First-principles data

With r2SCAN meta-GGA, we obtain for Mg3WN3 (Cmcm) an energy above hull of 189 meV/atom, a cohesive energy of 4.69 eV/atom, a states at Fermi level of 0.04 per eV per atom, an unenhanced Sommerfeld coefficient of 0.63 mJ/(mol K²), a density of 6.17 g/cm³ and a formation energy with spin-orbit coupling of -0.760 eV/atom. With r2SCAN meta-GGA, we obtain for InAu2Ca6 (Immm, #71) an energy above hull of 32 meV/atom, a cohesive energy of 2.99 eV/atom, a states at Fermi level of 0.64 per eV per atom, an unenhanced Sommerfeld coefficient of 13.50 mJ/(mol K²), a density of 4.50 g/cm³ and a formation energy with spin-orbit coupling of -0.580 eV/atom. With r2SCAN meta-GGA, we obtain for ScHfCo (C2/m) an energy above hull of 112 meV/atom, a cohesive energy of 5.20 eV/atom, a states at Fermi level of 0.71 per eV per atom, an unenhanced Sommerfeld coefficient of 4.98 mJ/(mol K²), a density of 8.38 g/cm³ and a formation energy with spin-orbit coupling of -0.168 eV/atom. Calculations on OsMnNa2O6 (I4/m, #87) with r2SCAN+U yield an energy above hull of 52 meV/atom, a states at Fermi level of 0.25 per eV per atom, an unenhanced Sommerfeld coefficient of 5.9 mJ/(mol K²), a density of 5.89 g/cm³ and a formation energy with spin-orbit coupling of -1.655 eV/atom. With r2SCAN meta-GGA, we obtain for Ag4Au3Zn (C2/m) an energy above hull of 47 meV/atom, a cohesive energy of 2.97 eV/atom, a states at Fermi level of 0.26 per eV per atom, an unenhanced Sommerfeld coefficient of 4.96 mJ/(mol K²), a density of 13.3 g/cm³ and a formation energy with spin-orbit coupling of -0.065 eV/atom. With r2SCAN meta-GGA, we obtain for RuCaSr2O6 (I4/m, #87) an energy above hull of 7 meV/atom, a cohesive energy of 5.30 eV/atom, a states at Fermi level of 0.33 per eV per atom, an unenhanced Sommerfeld coefficient of 7.7 mJ/(mol K²) and a density of 5.06 g/cm³. Calculations on AlRuNiV (F-43m, #216) with r2SCAN meta-GGA yield an energy above hull of 65 meV/atom, a cohesive energy of 5.34 eV/atom, a states at Fermi level of 0.21 per eV per atom, an unenhanced Sommerfeld coefficient of 2.00 mJ/(mol K²) and a density of 7.73 g/cm³. Calculations on Ba2PdO4 (I4/mmm) with r2SCAN meta-GGA yield an energy above hull of 46 meV/atom, a cohesive energy of 4.77 eV/atom, a states at Fermi level of 0.53 per eV per atom, an unenhanced Sommerfeld coefficient of 8.68 mJ/(mol K²) and a density of 6.78 g/cm³. Calculations on SnZn2Ba2As4 (C2/m, #12) with r2SCAN+rVV10 yield an energy above hull of 78 meV/atom, a cohesive energy of 3.36 eV/atom, a states at Fermi level of 0.05 per eV per atom, an unenhanced Sommerfeld coefficient of 0.99 mJ/(mol K²), a density of 6.00 g/cm³ and a formation energy with spin-orbit coupling of -0.747 eV/atom. Calculations on Co2MoB4 (Immm, #71) with r2SCAN meta-GGA yield an energy above hull of 12 meV/atom, a cohesive energy of 6.04 eV/atom, a states at Fermi level of 0.26 per eV per atom, an unenhanced Sommerfeld coefficient of 4.27 mJ/(mol K²) and a density of 7.53 g/cm³. Calculations on Mo6ZnSi (Pm-3) with r2SCAN meta-GGA yield an energy above hull of 3 meV/atom, a cohesive energy of 5.16 eV/atom, a states at Fermi level of 0.40 per eV per atom, an unenhanced Sommerfeld coefficient of 7.60 mJ/(mol K²) and a density of 9.42 g/cm³. Calculations on Sn3VHf4 (I4/mcm, #140) with r2SCAN meta-GGA yield an energy above hull of 56 meV/atom, a cohesive energy of 5.34 eV/atom, a states at Fermi level of 0.52 per eV per atom, an unenhanced Sommerfeld coefficient of 9.92 mJ/(mol K²), a density of 11.18 g/cm³ and a formation energy with spin-orbit coupling of -0.355 eV/atom.